{"formula": "Y3CuSiS7", "sg": "P6_3", "case": "for T = 300 K", "xc": "DFT-r2SCAN", "κL ∥ a (within one 100 nm grain) [W/m-K]": 1.4, "lattice thermal conductivity along the b axis within a single 100 nm grain [W/m-K]": 1.4, "lattice thermal conductivity along the c axis within a single 100 nm grain [W/m-K]": 2.0}
{"formula": "Al2GeTe", "sg": "I-42d", "xc": "HSE06, with r2SCAN's spin-orbit correction", "calculated band-gap energy (Eg) in the PV cell [eV]": 1.48}
{"formula": "ruthenium hafnium silicide Ru2HfSi", "sg": "P4/mmm", "xc": "DFT-r2SCAN", "electric field gradient (EFG) Vzz at ruthenium nuclei [×10²¹ V/m²]": 4.51, "ηQ(Ru)": 0.92, "absolute value of eQV_zz/h at the ruthenium nucleus [MHz]": 50.2, "highest Ru NQR frequency [MHz]": 13.4, "electric field gradient (EFG) Vzz at hafnium nuclei [×10²¹ V/m²]": -6.35, "ηQ(Hf)": 0.00}
{"formula": "bcc Cr(100)/tetragonal SnO2(110)", "xc": "r2SCAN+rVV10", "shortest film–substrate distance [angstrom]": 1.84, "interface dipole barrier [eV]": -2.18}
{"formula": "intermetallic La3Li2Ga2", "sg": "C2/m", "xc": "DFT-HSE06", "E_form [eV/atom]": -0.34}
{"formula": "lanthanum iridium selenide La5IrSe4", "sg": "I4/m", "xc": "DFT-r2SCAN", "density [g/cm^3]": 6.96, "formation energy with respect to competing phases [meV/atom]": 10, "cohesion energy [eV/atom]": 5.66, "D(EF) [per eV per atom]": 0.88}
{"formula": "magnesium palladium platinum oxide MgPdPt2O6", "sg": "Cmmm", "case": "magnesium-site iron, in equilibrium with the host's decomposition products", "xc": "r2SCAN with HSE06 band edges", "defect formation energy at mid-gap [eV]": 1.14}
{"formula": "tetragonal NbAs(101)/tetragonal BPO4(100)", "xc": "r2SCAN+rVV10", "remark": "this method failed a lab check: work of separation", "work of interfacial separation [J/m2]": 0.38}
{"formula": "potassium lithium nickel oxide K3LiNiO4", "sg": "C2/c", "xc": "r2SCAN+U", "site-projected magnetic moment of Ni [μ_B]": 1.04}
{"formula": "intermetallic RhCu3", "sg": "P-6m2", "xc": "mBEEF", "average volume per atom [Å3/atom]": 12.1}
{"formula": "Mg2Au6Sn", "sg": "C2/m", "xc": "DFT-r2SCAN", "dNN(Mg–Au) [angstrom]": 2.82, "smallest gold–gold separation d_min [angstrom]": 2.85, "dNN(Au–Sn) [angstrom]": 2.88}
{"formula": "intermetallic CoAl3", "sg": "P6_3/mmc", "xc": "DFT-r2SCAN", "average volume per atom [Å3/atom]": 13.8}
{"formula": "intermetallic Mn2Co", "sg": "Cmcm", "xc": "DFT-r2SCAN", "3d orbital population per Mn atom (occupied states)": 5.7, "manganese 3d band centre (filled states only, Fermi level at zero) [eV]": -2.77, "3d orbital population per Co atom (occupied states)": 7.9, "cobalt 3d band centre (filled states only, Fermi level at zero) [eV]": -1.99}
{"formula": "GeZr2S3Se3", "sg": "P3m1", "case": "-0.75% equibiaxial strain in (10-10)", "xc": "r2SCAN+rVV10", "min. optical phonon freq. at Γ (imag. as negative) [cm⁻¹]": 23.78}
{"formula": "silver gallium telluride AgGaTe2", "sg": "P-4m2", "xc": "HSE06 + SOC", "undoped thermopower at 300 K with ∇T along a [μV K⁻¹]": -289, "undoped thermopower at 600 K with ∇T along a [μV K⁻¹]": -214, "undoped thermopower at 900 K with ∇T along a [μV K⁻¹]": -170, "thermopower S (undoped, c direction, 300 K) [μV K⁻¹]": -383, "thermopower S (undoped, c direction, 600 K) [μV K⁻¹]": -223, "thermopower S (undoped, c direction, 900 K) [μV K⁻¹]": -166}
{"formula": "Cu2MgSiTe4", "sg": "I-42m", "case": "for T = 600 K", "xc": "r2SCAN+rVV10", "κL [W/m-K]": 2.6, "kL (no isotope scattering) [W/m-K]": 2.7, "lattice thermal conductivity at a grain size of 100 nm [W/m-K]": 1.6, "thermal diffusivity α (lattice only) [mm²/s]": 1.8, "CV [MJ/(m³ K)]": 1.49, "heat-capacity-weighted anharmonic phonon linewidth as a percentage of frequency": 3.8}
{"formula": "indium gallium aluminum arsenide InGa2Al2As5", "sg": "I-4m2", "case": "+3% uniaxial deformation along [110], cell otherwise fixed", "xc": "DFT-HSE06", "calculated minimum direct band gap [eV]": 1.177, "energy difference ΔE with respect to the unstrained lattice [meV/atom]": 7.191, "uniaxial stress σ (positive in tension) [GPa]": 3.168}
{"formula": "CsRbNa2Ti2O6", "sg": "Amm2", "xc": "DFT-PBEsol", "min. optical phonon freq. at Γ (imag. as negative) [cm⁻¹]": 26.12, "one-third of the trace of the high-frequency dielectric tensor": 3.554, "orientationally averaged refractive index in the long-wavelength limit": 1.885}
{"formula": "Bi3SbAs4", "sg": "Pm-3m", "xc": "r2SCAN+rVV10", "volume-normalized absorption cross section of a small nanosphere in water (400–700 nm) [μm²/μm³]": 2.2, "volume-normalized absorption cross section of a small nanosphere in water (700–1350 nm) [μm²/μm³]": 0.57}
{"formula": "yttrium scandium gallium nitride Y2ScGaN4", "sg": "Pmmm", "case": "using the Y2ScInN4 cell parameters", "xc": "DFT-HSE06", "calculated minimum direct band gap [eV]": 1.424}
{"formula": "cesium potassium tantalum telluride Cs2KTaTe4", "sg": "I-42m", "xc": "r2SCAN+rVV10", "average volume per atom [Å3/atom]": 43.6}
{"formula": "TiAu4", "sg": "I4/m", "case": "-1.5% uniaxial strain along [100]", "xc": "DFT-PBEsol", "min. optical phonon freq. at Γ (imag. as negative) [cm⁻¹]": 73.93}
{"formula": "Ba3(PSe4)(PO4)", "sg": "P-1", "case": "holes", "xc": "r2SCAN + SOC", "max. power factor/τ (T = 300 K) [×10¹⁰ W/(m K² s)]": 4.5, "max. power factor/τ (T = 600 K) [×10¹⁰ W/(m K² s)]": 8.0, "max. power factor/τ (T = 900 K) [×10¹⁰ W/(m K² s)]": 11}
{"formula": "Na2HfSi2O7", "sg": "P-1", "case": "oxygen-site fluorine, most favourable growth environment for this defect, position 2i, (x, y, z) = (0.39, 0.37, 0.66)", "xc": "r2SCAN with HSE06 band edges", "formation energy in the +1 charge state with the Fermi level at the valence band maximum [eV]": -3.16, "formation energy in the -1 charge state with the Fermi level at the valence band maximum [eV]": 7.20, "formation energy in the -2 charge state with the Fermi level at the valence band maximum [eV]": 13.76, "formation energy in the -3 charge state with the Fermi level at the valence band maximum [eV]": 21.14}
{"formula": "cubic MgS(100)/monoclinic SrSiO3(11-1)", "xc": "r2SCAN+rVV10 with HSE06 band edges", "barrier height for holes going from the film to the substrate [eV]": 2.40, "barrier height for electrons going from the substrate to the film [eV]": -0.221}
{"formula": "Pnma ScAlO3(100) on P3121 AlAsO4(01-12)", "xc": "r2SCAN+rVV10 with HSE06 band edges", "barrier height for holes going from the film to the substrate [eV]": -0.27, "barrier height for electrons going from the substrate to the film [eV]": 0.04}
{"formula": "intermetallic Ba2Pt6InAl", "sg": "R-3m", "xc": "DFT-r2SCAN", "DOS at EF with SOC [per eV per atom]": 0.12}
{"formula": "intermetallic Sr2Pd3GaSn4", "sg": "P-4m2", "xc": "DFT-r2SCAN", "lightness in the CIE L*a*b* color space": 81, "CIE a*": -1, "CIELAB b*": 13, "C*ab": 13}
{"formula": "terbium ruthenium oxide Tb2Ru2O7", "sg": "Fd-3m", "xc": "DFT-r2SCAN", "remark": "4f levels left out", "energy above the convex hull [meV/atom]": 0.0, "density [g/cm^3]": 7.97, "net magnetisation without the 4f contribution [μB per formula unit]": 0.00}
{"formula": "C2H10BGa", "sg": "P2_12_12_1", "xc": "r2SCAN+rVV10", "energy above the convex hull [meV/atom]": 92, "cohesion energy [eV/atom]": 3.55, "density [g/cm^3]": 1.53}
{"formula": "ScMo2O6", "sg": "P21/c", "xc": "r2SCAN+rVV10", "formation energy with respect to competing phases [meV/atom]": 21, "D(EF) [per eV per atom]": 0.32}
{"formula": "anti-rutile Ti2N", "xc": "r2SCAN+DMFT at 600 K with no U on the anions", "DMFT optical spectral weight below 0.5 eV relative to band theory [%]": 93, "DMFT luminous transmittance of a 10 nm thick film [%]": 25, "α_sol (flat metal surface, DMFT) [%]": 47, "α(633 nm) from DMFT [per μm]": 58.3, "reflectance at a wavelength of 633 nm from dynamical mean-field theory [%]": 51, "PM-phase bandgap Eg in the DMFT calculation of optical spectra [eV]": 0.0}